Simulation summary

Mg3Ag7Ga2 (space group I4/mmm) by r²SCAN -> reflection dip wavelength λ_dip 530 nm, reflectivity at the dip 61 %
MnMg2F6 (space group P42/mnm), temperature: 300 by Boltzmann equation in r²SCAN+U -> mean relative phonon linewidth at 300 K (BTE, r2SCAN+U) 1.80 %, off-diagonal share of the phonon thermal conductivity at 300 K in an r2SCAN+U BTE calculation 7.66 %
Zr2BN (space group Cmcm) by r²SCAN -> enthalpy of formation -1.37 eV per atom
RbLiCdCl4 (space group P21/m) by r²SCAN+rVV10 -> convex hull distance ΔE_hull 67 meV atom⁻¹, cohesive energy per atom 3.14 eV per atom, ρ 3.29 g/cc
Ta3SeI7 (space group P63mc) by r²SCAN+rVV10 -> Pugh ratio (K/G) 1.61, longitudinal sound velocity v_L 2.80 km s⁻¹, shear sound velocity 1.63 km s⁻¹, average speed of sound 1.81 km s⁻¹, Debye characteristic temperature 172 K, amorphous limit of the lattice thermal conductivity 0.34 W/(m·K)
Ge2Ta2O12S (space group Cc) by r²SCAN (remark: signs depend on the cell's orientation) -> e31 component of the piezoelectric stress tensor -0.36 C m⁻², e32 component of the piezoelectric stress tensor -0.31 C m⁻², e33 component of the piezoelectric stress tensor -0.14 C m⁻², e35 component of the piezoelectric stress tensor 0.17 C m⁻²
tetragonal Ba2PbO4(001)/cubic InP(110) interface, fit 2 by r²SCAN+rVV10 with HSE06 band edges -> E_v(Ba2PbO4) - E_v(InP) -1.56 eV, E_c(Ba2PbO4) - E_c(InP) -0.536 eV
FeMnCl4 (space group R-3m) by r²SCAN+U+rVV10 -> shear modulus 7 GPa, Young modulus 20 GPa
AlInLi2Se4 (space group I-4) by r²SCAN+rVV10 -> lattice thermal conductivity along the most conductive direction at 300 K (BTE, r2SCAN) 8.33 W/(m·K)
La6GeSe5 (space group C2/m) by r²SCAN+rVV10 -> shear modulus 38.8 GPa, Young modulus 98.6 GPa, Poisson's ratio (μ) 0.27, ρ 6.29 g/cc, B 72.0 GPa, elastic anisotropy (universal index) 2.0
a-Hf0.58Sr0.29Al0.07Zr0.06O1.675 by r²SCAN+rVV10 (remark: a learned potential made the glass) -> mass density 7.196 g/cc, Young modulus 102.941 GPa, average cation coordination number 6.117, average bond length 2.227 angstrom, formation energy per atom (E_form) -3.583 eV per atom
Ti4CN3 (space group Pm-3m) by r²SCAN -> theoretical band gap 0.00 eV
KAlO2 (space group Pbca), +1.6% biaxial strain in the (001) plane, other dimensions held by PBEsol -> static dielectric constant ε_0 9.3
Cu2GdLiF8 (space group I222) by r²SCAN -> b-axis hole effective mass 12 m_e, hole effective mass along a 20 m_e
ZrTm3Li3S8 (space group R-3m) by r²SCAN -> effective hole mass parallel to the ab plane 2.1 m_e, m_h* along c 0.51 m_e
Al3V2 (space group C2/m) by r²SCAN -> bulk elastic modulus 140 GPa